First-principles data

| compound | symmetry | functional | remark | result |
|---|---|---|---|---|
| S<sub>8</sub>I | P-1 | r2SCAN+D4 | - | cell volume 528.3 Å³; number of formula units Z 2 |
| Sc3MnC4 | Immm | r²SCAN | - | unit cell volume (16 atoms) 182.6 Å³ |
| Ir<sub>3</sub>WO<sub>8</sub> | Immm | r²SCAN | - | unit-cell volume 260.6 Å³; number of atoms in the cell 24 |
| Ba3La6CoRu2 | P-31m | HSE06 | - | conventional cell volume (Z = 1) 465.7 Å³; volume per atom 38.81 Å³ |
| Li2SnI4 | C2/m | PBEsol | - | cell volume 458.7 Å³; number of formula units Z 2; volume per atom 32.76 Å³ |
| B<sub>2</sub>InP<sub>2</sub>As | Pmm2 | PET-OMat-S (machine-learned potential) | - | cell volume V (Z = 2) 197.9 Å³ |
| Ti<sub>2</sub>ZrS<sub>4</sub>Se<sub>2</sub> | P3m1 | HSE06+D3(BJ) | - | unit-cell volume 177.7 Å³; number of atoms in the cell 9 |
| Sr<sub>2</sub>HfTiO<sub>6</sub> | P2<sub>1</sub>/c | r²SCAN | - | cell volume 255.2 Å³; number of formula units Z 2; volume per atom 12.76 Å³ |
| Sr<sub>3</sub>RuMn<sub>2</sub>O<sub>9</sub> | P6<sub>3</sub>/mmc | PBE+U | - | unit cell volume (Z = 2) 373.8 Å³; volume per atom 12.46 Å³ |
| LiMgH<sub>3</sub> | R-3 | PET-OMat-S+D3(BJ) (machine-learned potential) | - | unit-cell volume (hexagonal axes) 269.4 Å³; number of atoms in the cell 30; volume per atom 8.980 Å³ |
| Ca<sub>4</sub>Pd | Pm-3m | PET-OMat-S (machine-learned potential) | - | cell volume (5 atoms) 184.4 Å³ |
| PdPt<sub>2</sub> | Immm | PET-OMat-S (machine-learned potential) | - | cell volume V 92.80 Å³; number of atoms in the cell 6 |
| NiPdSi2 | Pmc21 | r²SCAN | - | unit cell volume (Z = 2) 106.6 Å³ |
| Ni<sub>2</sub>Au<sub>2</sub>CdGe | P-6m2 | MACE-MPA-0 (machine-learned potential) | - | cell volume V 94.19 Å³; number of atoms in the cell 6; volume per atom 15.70 Å³ |
| ThBi | P6<sub>3</sub>/mmc | HSE06 | - | unit cell volume 138.6 Å³; number of atoms in the cell 4; volume per atom 34.66 Å³ |
| Ti<sub>2</sub>Si<sub>3</sub>C<sub>5</sub> | P3m1 | LDA | - | cell volume 110.2 Å³; number of atoms in the cell 10 |
| Rb4HFBr2 | P2/m, monoclinic | r²SCAN | - | unit cell volume (Z = 1) 258.1 Å³ |
| RbAuCl4 | C2/c | HSE06 | - | unit cell volume 769.4 Å³; number of formula units Z 4 |
| stannite Ag<sub>2</sub>CdGeSe<sub>4</sub> | - | r²SCAN | - | cell volume V 423.3 Å³; number of formula units Z 2 |
| K<sub>12</sub>Ga<sub>5</sub>Ge<sub>7</sub>H<sub>41</sub> | Pm | r²SCAN | - | cell volume (Z = 1) 1028 Å³ |
| TaSiC<sub>2</sub> | P-4m2 | PBEsol | - | volume of the unit cell (4 atoms) 49.03 Å³ |
| Zr4CdGa | I422 | MACE-MPA-0 (machine-learned potential) | - | volume of the unit cell 261.9 Å³; number of formula units Z 2; volume per atom 21.83 Å³ |
| NbN | Fm-3m | LDA | - | cell volume (8 atoms) 83.47 Å³; volume per atom 10.43 Å³ |
| YbMn2Sb2 | P-3m1 | PBEsol | not the ground state | unit cell volume 109.3 Å³; number of formula units Z 1 |